Simulation summary

Calculations on the (1 0 -1) facet of Er(OH)₂Cl in P2₁/m, No. 11 (Cl (out of OCl) termination above Er, O (out of OCl) and H, from the bulk band edges) with r2SCAN+rVV10 (remark: 4f levels left out) yield a surface electron affinity of 3.6 eV.

Calculations on LaMnCuP₂ in F222, No. 22 with PBEsol yield a theoretical band gap of 0.0 eV.

With r2SCAN+rVV10, we obtain for a self-trapped electron in C₈H₈O₂ in P2₁/c, No. 14 a trapping energy of 0.19 eV, a level below conduction band of 1.15 eV, a distortion energy of 0.96 eV and a hopping barrier of 0.09 eV.

Calculations on Fe2NiB in Pnma with r2SCAN + spin-orbit coupling yield an orbital moments (spins along c, Ni) of 0.032 μB and an orbital moments (spins along a, Ni) of 0.026 μB.

With PET-MAD-S 1.6 (machine-learned potential), we obtain for InBSb₂ in P-4m2, No. 115 (uniaxially strained by +1.6% along [001]) a volume of 26 Å³ per atom.

With r2SCAN+rVV10, we obtain for Rb₂CuCl₅ in I4mm, No. 107 a field gradient Vzz (Rb) of 2.82 ×10²¹ V/m², a field gradient's asymmetry (Rb) of 0.12, a quadrupole coupling size (Rb) of 9.09 MHz, a highest NQR line (Rb) of 4.55 MHz, a field gradient Vzz (Cu) of -16.8 ×10²¹ V/m² and a field gradient's asymmetry (Cu) of 0.00.

With DSH, we obtain for CdNb2O6 in C2/m a theoretical band gap of 5.9 eV.

With PET-MAD-S 1.6+D3(BJ) (machine-learned potential), we obtain for CaZnP in C2/m, No. 12 (uniaxially strained by +2% along [010]) a lowest optical phonon at the zone centre (negative if imaginary) of 107.5 cm⁻¹.

With r2SCAN+rVV10 shifted to the HSE06 gap, we obtain for Cs₂PdPo₂ in Immm, No. 71 a theoretical onset above band gap of 0.94 eV, an onset of direct absorption at 10 per μm of 1.89 eV and an efficiency of an ideal solar cell 0.5 μm thick by direct absorption of 9.8 %.

Calculations on a bromine atom occupying a selenium lattice site in rock-salt strontium selenide in Fm-3m, No. 225 with HSE06 (remark: further charges may be stable) yield a transition level above valence band (+1/0) of 3.02 eV and a transition level below conduction band (+1/0) of 0.05 eV.

Calculations on Ba₃Sc₄O₉ in R-3, No. 148 with HSE06 yield a theoretical smallest direct gap of 5.395 eV.

With HSE06, we obtain for the (1 1 0) facet of TiRh₈ in I4/mmm, No. 139 (5.7 Å thick film) a theoretical band gap of 0.0 eV.

Calculations on magnesium orthotitanate in Pbam, No. 55 with r2SCAN shifted to the HSE06 gap yield a refractive index at 589 nm (along a) of 1.95, a refractive index at 589 nm (along b) of 2.03 and a refractive index at 589 nm (along c) of 2.09. Measurements on Mg2TiO4 (cubic, Fd-3m) find a refractive index of 1.959 (at 589 nm).

Calculations on Tl₂Se₅ in C2/m, No. 12 with r2SCAN+rVV10 shifted to the HSE06 gap yield a refractive index at 589 nm (nearly perpendicular to the bc plane) of 3.37, a refractive index at 589 nm (at 7° from c) of 4.77 and a refractive index at 589 nm (along b) of 4.75.

Calculations on Ba₃NiRu₂Ir₃As₆ in F222, No. 22 (+2.4% (100) biaxial strain, out-of-plane dimension fixed) with MACE-MPA-0 (machine-learned potential) yield an energy relative to the unstrained cell of 12.65 meV/atom and a mean in-plane stress, positive in tension of 3.565 GPa.

With r2SCAN, we obtain for Pd₂Pt₅Sb in Pbam, No. 55 a plasma frequency of 3.54 eV, a rms Fermi velocity of 3.12 ×10⁵ m/s, a resistivity times mean free path of 13.8 ×10⁻¹⁶ Ω m², a lowest plasma frequency of 3.18 eV, a highest plasma frequency of 3.89 eV and a resistivity times mean free path along best axis of 12.2 ×10⁻¹⁶ Ω m².

Calculations on ordered Ge₀.₅Si₀.₅O₂ in P3₁21, No. 152 (T/K = 600) with r2SCAN yield a lattice thermal conductivity of 2.9 W/(m K), an isotopically pure lattice thermal conductivity of 2.9 W/(m K), a lattice thermal conductivity in 100 nm grains of 2.3 W/(m K), a lattice thermal diffusivity of 1.0 mm²/s, an isochoric heat capacity of 2.73 MJ/(m³ K) and a heat capacity weighted anharmonic linewidth percent of frequency of 4.0.

With r2SCAN+rVV10, we obtain for Ti3WCo2 in P4/mmm a density of states within about 0.2 eV of the Fermi level of 0.822 states/eV per atom.

With r2SCAN, we obtain for perovskite NaOsO₃ an electrons per atom (filled shells, Os 5d) of 5.3, a band centre from the valence band top (filled shells, Os 5d) of -4.86 eV, an electrons per atom (filled shells, O 2p) of 5.0 and a band centre from the valence band top (filled shells, O 2p) of -4.47 eV.

Calculations on Sr₂GaNbO₆ in Fm-3m, No. 225 with r2SCAN yield a bulk modulus of 180 GPa.

Calculations on Nb₂FePtSn₂ in I-42d, No. 122 with r2SCAN yield a nearest neighbours (Nb–Fe) of 2.58 Å, a nearest neighbours (Fe–Sn) of 2.60 Å and a nearest neighbours (Pt–Sn) of 2.68 Å.

Calculations on V₂FeRu in P4/mmm, No. 123 with r2SCAN yield a mean interband ε2 from 800 to 2500 nm of 50.

With r2SCAN with HSE06 band edges, we obtain for P on Ge's site in Ru2Ge3 in Pbcn (site 8d at 0.07 0.22 0.96, in the growth that favours it most) a formation energy with Fermi level in mid gap of 0.52 eV.

With r2SCAN, we obtain for Mg6Zn2Ga in Immm an energy of formation of -0.1 eV per atom.

With PBEsol, we obtain for CoNi₂Al in P4/mmm, No. 123 a density of states within about 0.2 eV of the Fermi level of 1.063 states/eV per atom, a mean Fermi velocity of 2.139 10⁵ m/s, a spin polarisation near the Fermi level of -65.53 %, a largest spin moment on one atom of 1.137 μB, a magnetocrystalline anisotropy (positive for an easy axis) of 0.118 meV/atom and a magnetocrystalline anisotropy per volume (positive for an easy axis) of 1.730 MJ/m³.

With r2SCAN+U, we obtain for CeCr4Am3O12 in Pm a theoretical band gap with spin-orbit coupling of 0.09 eV.

Calculations on K4Mn3F12 in I41/amd with r2SCAN+U yield a theoretical band gap of 1.6 eV.

Calculations on Ag15AuHg3In5 in C2/m with r2SCAN yield a volume of 19 Å³ per atom.

Calculations on NiPdO₃ in Imm2, No. 44 with r2SCAN+U yield an energy of formation of -0.7 eV per atom.

Calculations on Sr2Ir3InGa4 in P-4m2 with r2SCAN yield a states at Fermi level with spin-orbit coupling of 0.45 per eV per atom.

With r2SCAN + spin-orbit coupling, we obtain for ordered GaAs₀.₂₅P₀.₇₅ in P-43m, No. 215 a undoped Seebeck coefficient (900 K) of 32 μV/K.

Calculations on the (101) surface of CdIn2GeAs4 in I-42m (ending in half a plane of Cd over As) with r2SCAN+rVV10 yield a surface energy of 0.9 J/m².